Formula  Space group  Case  Theory  Remark  Result
monoclinic gallium oxide  -  fluorine incorporated on the oxygen sublattice adjacent to zirconium incorporated on the gallium sublattice  DFT-r2SCAN  F_O–Zr_Ga(0) has rearranged away from the named sites; at or just beyond a band edge in HSE06  (0/2+) defect level above the top of the valence band 3.28 eV
rubidium magnesium hydride (Rb₄Mg₃H₁₀)  No. 64  magnesium-site vacancy, Wyckoff position 4a (0, 0, 0)  DFT-HSE06  -  (0/2+) defect level above the top of the valence band 2.04 eV; (0/2+) defect level below the bottom of the conduction band 2.43 eV; (2-/0) defect level above the top of the valence band 3.00 eV; (2-/0) defect level below the bottom of the conduction band 1.47 eV
BaCaMgAsP  No. 36  phosphorus-site vacancy  DD-RSH-CAM  further charges may be stable  (1+/2+) defect level above the top of the valence band 0.32 eV; (1+/2+) defect level below the bottom of the conduction band 1.14 eV; (0/1+) defect level above the top of the valence band 1.45 eV; (0/1+) defect level below the bottom of the conduction band 0.02 eV
La₂₀Al₂₀O₆₀ glass (at.%)  -  hydrogen interstitial, mean value for the sites sampled  DFT-HSE06  this method failed its lab check; a learned potential made the glass  (0/1+) defect level above the top of the valence band 4.75 eV; (0/1+) defect level below the bottom of the conduction band 0.51 eV; (1-/0) defect level above the top of the valence band 2.38 eV; (1-/0) defect level below the bottom of the conduction band 2.89 eV; (1-/1+) defect level above the top of the valence band 3.57 eV; (1-/1+) defect level below the bottom of the conduction band 1.70 eV
mercury cadmium telluride (HgCd₃Te₄)  No. 215  indium incorporated on the cadmium sublattice  DD-RSH-CAM  -  (0/1+) defect level above the top of the valence band 1.44 eV; (0/1+) defect level below the bottom of the conduction band 0.00 eV
indium phosphide  -  phosphorus-site vacancy  DFT-HSE06  -  (1+/3+) defect level above the top of the valence band 0.29 eV; (1+/3+) defect level below the bottom of the conduction band 1.06 eV; (1-/1+) defect level above the top of the valence band 1.08 eV; (1-/1+) defect level below the bottom of the conduction band 0.27 eV
C₂₁H₁₄BrClN₂  No. 2  bromine-site vacancy  DFT-HSE06  -  (1-/0) defect level above the top of the valence band 3.14 eV; (1-/0) defect level below the bottom of the conduction band 0.88 eV
zircon-type hafnium silicate  -  titanium incorporated on the hafnium sublattice adjacent to an oxygen-site vacancy  DFT-HSE06  -  (2-/1-) defect level above the top of the valence band 5.74 eV; (2-/1-) defect level below the bottom of the conduction band 1.50 eV
cadmium zinc oxide (Cd₃ZnO₄)  No. 31  chlorine incorporated on the oxygen sublattice, Wyckoff site 4b, x = 0.23, y = 0.68, z = 0.6  r²SCAN with HSE06 band edges  further charges may be stable; Its formation energy is below zero at every Fermi level, so either the crystal takes up this defect in bulk, or a competing phase that would limit it isn't listed  (0/1+) defect level above the top of the valence band 1.29 eV; (0/1+) defect level below the bottom of the conduction band 0.01 eV
MgO  Fm-3m  B on Mg's site next to Sc on Mg's site  DFT-r2SCAN  B_Mg–Sc_Mg(-2) has rearranged away from the named sites  (2-/1-) defect level above the top of the valence band 5.60 eV
Ca2Zr3O8  C2/m  interstitial Zr  DD-RSH-CAM  -  (3+/4+) defect level above the top of the valence band 4.82 eV; (3+/4+) defect level below the bottom of the conduction band 2.20 eV; (0/1+) defect level above the top of the valence band 5.89 eV; (0/1+) defect level below the bottom of the conduction band 1.13 eV
BiSb₃Te₆  No. 166  bismuth-site vacancy  r²SCAN+rVV10 with HSE06 band edges  -  (1-/0) defect level above the top of the valence band 0.00 eV; (1-/0) defect level below the bottom of the conduction band 0.52 eV; (2-/1-) defect level above the top of the valence band 0.00 eV; (2-/1-) defect level below the bottom of the conduction band 0.52 eV; (3-/2-) defect level above the top of the valence band 0.01 eV; (3-/2-) defect level below the bottom of the conduction band 0.51 eV
BaAgSF  P4/nmm  F vacancy  DFT-HSE06  -  (0/1+) defect level above the top of the valence band 2.50 eV; (0/1+) defect level below the bottom of the conduction band 0.02 eV
rock salt strontium selenide  No. 225  selenium-site vacancy  DD-RSH-CAM  further charges may be stable  (1+/2+) defect level above the top of the valence band 1.80 eV; (1+/2+) defect level below the bottom of the conduction band 1.93 eV; (0/1+) defect level above the top of the valence band 2.98 eV; (0/1+) defect level below the bottom of the conduction band 0.74 eV
rubidium selenide (Rb₂Se₂)  No. 189  arsenic incorporated on the selenium sublattice, 4h position, fractional coordinates 1/3, 2/3, 0.2  r²SCAN+rVV10 with HSE06 band edges  -  (0/1+) defect level above the top of the valence band 0.54 eV; (0/1+) defect level below the bottom of the conduction band 1.33 eV; (1-/0) defect level above the top of the valence band 1.81 eV; (1-/0) defect level below the bottom of the conduction band 0.07 eV
Li3Zn2SbO6  C2/m  Li vacancy, site 2a at 0 0 0  r²SCAN with HSE06 band edges  further charges may be stable  (1-/0) defect level above the top of the valence band 1.04 eV; (1-/0) defect level below the bottom of the conduction band 3.51 eV
ZnAl2GeN4  I-42m  N vacancy  DD-RSH-CAM  -  (2+/3+) defect level above the top of the valence band 0.87 eV; (2+/3+) defect level below the bottom of the conduction band 4.01 eV; (1+/2+) defect level above the top of the valence band 1.01 eV; (1+/2+) defect level below the bottom of the conduction band 3.87 eV; (0/1+) defect level above the top of the valence band 4.03 eV; (0/1+) defect level below the bottom of the conduction band 0.85 eV
Ag2Al2TeS3  C2  F on Te's site  r²SCAN with HSE06 band edges  -  (1-/1+) defect level above the top of the valence band 1.90 eV; (1-/1+) defect level below the bottom of the conduction band 0.70 eV
BaGa₂Si₂O₈  No. 15  tin incorporated on the gallium sublattice, 8f site at (0.08, 0.12, 0.53)  DD-RSH-CAM  -  (0/1+) defect level above the top of the valence band 6.23 eV; (0/1+) defect level below the bottom of the conduction band 2.37 eV; (1-/0) defect level above the top of the valence band 6.50 eV; (1-/0) defect level below the bottom of the conduction band 2.10 eV
carbon  No. 227  substitutional iodine impurity  DFT-HSE06  -  (2+/3+) defect level above the top of the valence band 0.82 eV; (2+/3+) defect level below the bottom of the conduction band 4.49 eV; (1+/2+) defect level above the top of the valence band 1.95 eV; (1+/2+) defect level below the bottom of the conduction band 3.35 eV
cubic yttrium oxide  -  yttrium-site vacancy  DFT-HSE06  the host may rearrange around v_Y(+2); the host may rearrange around v_Y(+1); a lower state of v_Y(+2) may be missing  (1+/2+) defect level above the top of the valence band 0.68 eV; (1+/2+) defect level below the bottom of the conduction band 4.98 eV
indium molybdenum oxide (In₆MoO₁₂)  No. 148  molybdenum-on-indium antisite defect  DFT-HSE06  further charges may be stable  (2+/3+) defect level above the top of the valence band 2.64 eV; (2+/3+) defect level below the bottom of the conduction band 1.03 eV; (0/2+) defect level above the top of the valence band 3.07 eV; (0/2+) defect level below the bottom of the conduction band 0.60 eV
Au2O3  Fdd2  interstitial H  DFT-HSE06  further charges may be stable  (0/1+) defect level above the top of the valence band 1.77 eV; (0/1+) defect level below the bottom of the conduction band 0.74 eV
Hg2(AsO4)F  C2/c  N on O's site, site 8f at 0.2 0.34 0.68  r²SCAN with HSE06 band edges  -  (1-/0) defect level above the top of the valence band 1.45 eV; (1-/0) defect level below the bottom of the conduction band 0.76 eV